Computed values

At the r2SCAN meta-GGA level, Ga2Y (space group P6/mmm, #191) shows a conventional cell volume (3 atoms) of 62.46 Å³.